First-principles data

TaSe3 in #11 by r2SCAN+rVV10 => plasma frequency 1.94 eV, rms Fermi velocity 4.54 ×10⁵ m/s, resistivity times mean free path 60.3 ×10⁻¹⁶ Ω m², lowest plasma frequency 0.62 eV, highest plasma frequency 3.15 eV, resistivity times mean free path along best axis 23.1 ×10⁻¹⁶ Ω m²
Sr2NpPuO6 in #14 by r²SCAN => effective density of valence states at 300 K 9.6e+19 per cm³, distance to the next valence band of its spin 0.00 eV, distance to the valence top of the other spin 2.37 eV
Sr2PtCu3As4 in P-4m2 by r²SCAN => states at the Fermi level 0.40 per eV per atom
Ag3CrF6 in #167 by r2SCAN+U => elastic constant (C11) 66.3 GPa, elastic constant (C12) 54.0 GPa, elastic constant (C13) 33.6 GPa, elastic constant (C33) 32.4 GPa, elastic constant (C44) 10.5 GPa, elastic constant (C14) -4.5 GPa
tetragonal AgGaS2 by perturbation theory (r2SCAN) => electronic permittivity, as AMSET was given it 6.3
RhZn5 in #71 by r²SCAN => absorption of a small sphere in water (400 to 700 nm) 11 μm²/μm³, absorption of a small sphere in water (700 to 1350 nm) 6.6 μm²/μm³
ordered Ta0.5Nb0.5Rh in #123 by r²SCAN => elastic constant (C11) 391 GPa, elastic constant (C12) 145 GPa, elastic constant (C13) 184 GPa, elastic constant (C33) 405 GPa, elastic constant (C44) 111 GPa, elastic constant (C66) 30.7 GPa
AuGeAs in #5, calculated at 300 K by r²SCAN => median free path (heat carriers) 180 nm, median speed (heat carriers) 1.9 km/s, median lifetime (heat carriers) 82 ps
Mg4Ir7Si6 in #229 by r²SCAN => electrons per atom (filled shells, Ir 5d) 8.2, band centre from the Fermi level (filled shells, Ir 5d) -2.97 eV, electrons per atom (filled shells, Si 3p) 3.1, band centre from the Fermi level (filled shells, Si 3p) -3.83 eV
Sr2Cu3O4Cl2 in #139 by r²SCAN => net moment 0.09 μB/atom
Sr2Ag3Sn in #26 by r²SCAN => elastic constant (C11) 98.6 GPa, elastic constant (C12) 39.7 GPa, elastic constant (C13) 20.0 GPa, elastic constant (C22) 72.0 GPa, elastic constant (C23) 30.1 GPa, elastic constant (C33) 63.2 GPa
Zn2InPN4 in #31 by r²SCAN => energy above hull 0.0 meV/atom, cohesive energy 3.94 eV/atom, density 6.00 g/cm³
La3Bi5O12 in #217, (321)-oriented surface by r²SCAN (remark: may be polar) => surface energy 0.80 J/m2
RbK2AuO2 in Pnnm by r²SCAN => elastic constant (C11) 35.1 GPa, elastic constant (C12) 22.2 GPa, elastic constant (C13) 20.4 GPa, elastic constant (C22) 28.2 GPa, elastic constant (C23) 19.9 GPa, elastic constant (C33) 49.8 GPa
La3Ni8Ag in R3m by r²SCAN => nearest neighbours (Ni–Ni) 2.50 Å, nearest neighbours (La–Ni) 2.84 Å, nearest neighbours (Ni–Ag) 2.88 Å
Ca12MgAg6 in #204 by r²SCAN => mean Bader charge (Ca) 1.19 e, mean Bader charge (Mg) -3.29 e, mean Bader charge (Ag) -1.83 e